| compound | symmetry | method | result |
|---|---|---|---|
| Ac$_2$AgAu$_3$ | Pmm2 | DFT-r2SCAN | electrons per atom (filled shells, Au 5d) 9.6; band centre from the Fermi level (filled shells, Au 5d) -4.73 eV |
| Sc$_8$Ni$_2$In | C2/m | DFT-r2SCAN | electrons per atom (filled shells, In 5p) 2.8; band centre from the Fermi level (filled shells, In 5p) -2.06 eV |
| C5H8N2O5 | P-1 | r2SCAN+rVV10 | electrons per atom (filled shells, N 2p) 4.0; band centre from the valence band top (filled shells, N 2p) -4.87 eV |
| Tl$_3$PaU$_2$Te$_6$ | C2/m | r2SCAN+rVV10 | electrons per atom (filled shells, Tl 6s) 1.9; band centre from the Fermi level (filled shells, Tl 6s) -5.94 eV; electrons per atom (filled shells, Tl 6p) 1.0; electrons per atom (filled shells, Pa 6d) 2.5; electrons per atom (filled shells, Pa 5f) 1.9; band centre from the Fermi level (filled shells, Pa 5f) -0.83 eV |
| ScMn6In6 | Immm | DFT-r2SCAN | electrons per atom (filled shells, In 5p) 2.5; band centre from the Fermi level (filled shells, In 5p) -3.00 eV |
| IrGe$_4$ | Ccce | DFT-r2SCAN | electrons per atom (filled shells, Ir 5d) 8.0; band centre from the Fermi level (filled shells, Ir 5d) -3.27 eV; electrons per atom (filled shells, Ge 4s) 1.5; band centre from the Fermi level (filled shells, Ge 4s) -8.17 eV; electrons per atom (filled shells, Ge 4p) 2.5; band centre from the Fermi level (filled shells, Ge 4p) -3.82 eV |
| PrNi$_2$Ge$_2$ | I4/mmm | DFT-r2SCAN | electrons per atom (filled shells, Ge 4p) 3.0; band centre from the Fermi level (filled shells, Ge 4p) -3.25 eV |
| Tl$_3$HoAs$_2$O$_6$ | P$\bar{3}$m1 | DFT-r2SCAN | electrons per atom (filled shells, Tl 6s) 1.9; band centre from the valence band top (filled shells, Tl 6s) -3.66 eV; electrons per atom (filled shells, Tl 6p) 0.6; band centre from the valence band top (filled shells, Tl 6p) -3.01 eV; electrons per atom (filled shells, Ho 5d) 1.3; band centre from the valence band top (filled shells, Ho 5d) -4.07 eV |
| dibasic lead sulfate (Pb$_3$O$_2$(SO$_4$)) | P2$_1$/m | r2SCAN+rVV10 | electrons per atom (filled shells, Pb 6s) 1.8; band centre from the valence band top (filled shells, Pb 6s) -5.60 eV; electrons per atom (filled shells, Pb 6p) 1.0; band centre from the valence band top (filled shells, Pb 6p) -2.89 eV; electrons per atom (filled shells, S 3p) 1.2; band centre from the valence band top (filled shells, S 3p) -7.04 eV |
| La$_5$InAl$_2$ | I4/mcm | DFT-r2SCAN | electrons per atom (filled shells, In 5p) 2.3; band centre from the Fermi level (filled shells, In 5p) -1.03 eV; electrons per atom (filled shells, Al 3p) 2.2; band centre from the Fermi level (filled shells, Al 3p) -1.17 eV |
| ZrPd$_6$Cu | P4/mmm | DFT-r2SCAN | electrons per atom (filled shells, Zr 4d) 2.7; band centre from the Fermi level (filled shells, Zr 4d) -3.10 eV; electrons per atom (filled shells, Pd 4d) 9.3; band centre from the Fermi level (filled shells, Pd 4d) -2.76 eV; electrons per atom (filled shells, Cu 3d) 9.8; band centre from the Fermi level (filled shells, Cu 3d) -1.99 eV |
| Sc4PtGe3 | Pmm2 | DFT-r2SCAN | electrons per atom (filled shells, Ge 4p) 3.2; band centre from the Fermi level (filled shells, Ge 4p) -2.92 eV |
| FeV$_3$O$_8$ | Cm | r2SCAN+U | electrons per atom (filled shells, Fe 3d) 5.6; band centre from the valence band top (filled shells, Fe 3d) -6.57 eV; electrons per atom (filled shells, V 3d) 2.9; band centre from the valence band top (filled shells, V 3d) -4.27 eV; electrons per atom (filled shells, O 2p) 4.9; band centre from the valence band top (filled shells, O 2p) -4.19 eV |
| IrPd$_3$ | I4/mmm | DFT-r2SCAN | electrons per atom (filled shells, Ir 5d) 7.9; band centre from the Fermi level (filled shells, Ir 5d) -2.79 eV; electrons per atom (filled shells, Pd 4d) 9.2; band centre from the Fermi level (filled shells, Pd 4d) -3.14 eV |
| Y$_3$Pd$_{20}$P$_6$ | Fm$\bar{3}$m | DFT-r2SCAN | electrons per atom (filled shells, Y 4d) 1.8; band centre from the Fermi level (filled shells, Y 4d) -3.21 eV; electrons per atom (filled shells, Pd 4d) 9.2; band centre from the Fermi level (filled shells, Pd 4d) -3.50 eV; electrons per atom (filled shells, P 3p) 3.5; band centre from the Fermi level (filled shells, P 3p) -5.55 eV |
| Ba$_2$Zn$_6$Ga$_3$ | P$\bar{6}$2m | DFT-r2SCAN | electrons per atom (filled shells, Ba 5p) 6.0; band centre from the Fermi level (filled shells, Ba 5p) -13.41 eV; electrons per atom (filled shells, Zn 3d) 10; band centre from the Fermi level (filled shells, Zn 3d) -7.24 eV; electrons per atom (filled shells, Ga 4s) 1.6; band centre from the Fermi level (filled shells, Ga 4s) -6.05 eV |